| Formula | Symmetry | Method | Result |
|---|---|---|---|
| CaPdAg4 | No. 216 | r2SCAN | unit cell volume 460.6 Å³; number of formula units Z 4 |
| Mg2AgInS4 | Fmm2 | HSE06 | unit cell volume (Z = 4) 756.7 Å³ |
| alpha-FeSO4 | Cmcm | r²SCAN+U+rVV10 | unit cell volume (Z = 4) 273.6 Å³ |
| Sr2BiSbO6 | R-3 | HSE06 | volume of the conventional unit cell (hexagonal axes) 442.1 Å³; number of atoms in the cell 30 |
| Bi2O3 | Pn-3m | TPSS | volume of the conventional unit cell 170.2 Å³; number of atoms in the cell 10 |
| ZnAlPS | No. 160 | HSEsol | unit cell volume (hexagonal axes) 475.2 Å³; number of formula units Z 6 |
| alpha-Si3N4 | - | PET-OMat-S (machine-learned potential) | cell volume 298.7 Å³; number of atoms in the cell 28 |
| BiGe2InTe5 | No. 156 | rev-vdW-DF2 | unit cell volume (Z = 1) 271.6 Å³ |
| Na2AgSn | No. 194 | PET-OMAD-S (machine-learned potential) | unit cell volume 204.1 Å³; number of formula units Z 2 |
| In2Se5 | I4/m | vdW-DF-cx | cell volume 369.6 Å³; number of formula units Z 2 |
| KCdSb | No. 62 | r²SCAN+rVV10 | unit cell volume (Z = 4) 356.5 Å³; volume per atom 29.71 Å³ |
| AgAlSe2 | No. 40 | MACE-MPA-0 (machine-learned potential) | unit-cell volume (Z = 8) 822.4 Å³; volume per atom 25.70 Å³ |
| WN2 | P-6m2 | PBE | unit cell volume (Z = 1) 28.78 Å³ |
| 4H-Cu | P63/mmc | rev-vdW-DF2 | unit-cell volume 46.89 Å³; number of atoms in the cell 4 |
| Sc4CSeS2 | F222 | PET-OMAD-S (machine-learned potential) | volume of the unit cell (32 atoms) 535.4 Å³ |
| As | Cmce | PBE+D3(BJ) | unit cell volume (8 atoms) 173.4 Å³; volume per atom 21.68 Å³ |